DFT-r2SCAN predicts that B2 Co5 Fe1 Zn2 in P4/mbm, #127 has a net magnetic moment of 0.00 μB per formula unit.
DFT-r2SCAN predicts that Ba1 Pd1 in Pm-3m, #221 has a net magnetic moment of 0.00 μB per formula unit.
DFT (LDA) gives Co1 Ni1 Pd2 in Pmmm, #47 (remark: another spin order may be lower) a net magnetic moment of 3.16 μB per formula unit.
r2SCAN+U gives Ac1 Co1 O6 Rh1 in P312, #149 a net magnetic moment of 0.00 μB per formula unit.
r2SCAN+D4 predicts that Bi2 La3 Pt1 Sb1 in R3m, #160 has a net magnetic moment of 0.00 μB per formula unit.
DFT-r2SCAN predicts that As1 Cu1 Se3 in P-31m, #162 has a net magnetic moment of 0.00 μB per formula unit.
r2SCAN+D4 gives C$_{5}$H$_{10}$O$_{3}$Se$_{2}$ in P1, #1 a net magnetic moment of 0.00 μB per formula unit.
optB86b-vdW predicts that CsLiCl2 in P4/nmm has a net magnetic moment of 0.00 μB per formula unit.
DFT-r2SCAN predicts that Cr2 Ga2 Y1 in I4/mmm, #139 has a net magnetic moment of 0.00 μB per formula unit.
DFT-r2SCAN gives P3 Sc4 Se1 in Cmmm, #65 a net magnetic moment of 0.00 μB per formula unit.
DFT-r2SCAN gives CoGeOSe in Pca21 a net magnetic moment of 0.00 μB per formula unit.
PBE+U predicts that KMnAl10O17 in R3m (remark: another spin order may be lower) has a net magnetic moment of 4.00 μB per formula unit.
DFT-r2SCAN gives Sr9Pb3N2 in P-3m1 a net magnetic moment of 0.86 μB per formula unit.
DFT-r2SCAN gives La6MgIn in Fm-3m a net magnetic moment of 0.00 μB per formula unit.
DFT-r2SCAN predicts that Ag3 P6 Si3 Sn2 in I-43m, #217 has a net magnetic moment of 0.00 μB per formula unit.
r2SCAN+rVV10 predicts that Ba2 Cl1 Sb1 in Pnma, #62 has a net magnetic moment of 0.00 μB per formula unit.
DFT-r2SCAN gives Al1 Fe1 Mn1 V1 in F-43m, #216 (remark: doubtful) a net magnetic moment of 4.05 μB per formula unit.
DFT-r2SCAN predicts that F5 Mn1 Mo1 in C2/c, #15 has a net magnetic moment of 2.00 μB per formula unit.
DFT-r2SCAN gives Am1 Ba3 O9 Ta2 in P-3m1, #164 a net magnetic moment of 7.00 μB per formula unit.
DFT-r2SCAN gives TlAg3O3 in C2/m a net magnetic moment of 0.00 μB per formula unit.
DFT-r2SCAN gives Er1 Ir1 Si3 in I4mm, #107 (remark: other calculations of this phase find no net moment) a net magnetic moment of 2.59 μB per formula unit.
PBE+U gives Eu1 Li1 P1 in Pnma, #62 (remark: another spin order may be lower) a net magnetic moment of 7.00 μB per formula unit.
DFT-PBE predicts that Be4 Ca1 Pt8 in I4/mmm, #139 has a net magnetic moment of 0.00 μB per formula unit.
DFT-PBEsol predicts that Al2 Cu1 Li2 in I4$_{1}$/amd, #141 has a net magnetic moment of 0.00 μB per formula unit.